First-principles data

DFT-r2SCAN run on Cs2CuSe2O8 (P-1) finished: net moment m per formula unit = 0.00 μ_B
DFT-HSE06 run on cesium titanium sulfide (CsTiS2) (I-4m2) (remark: the magnetic order is undecided) finished: net moment m per formula unit = 1.0 μ_B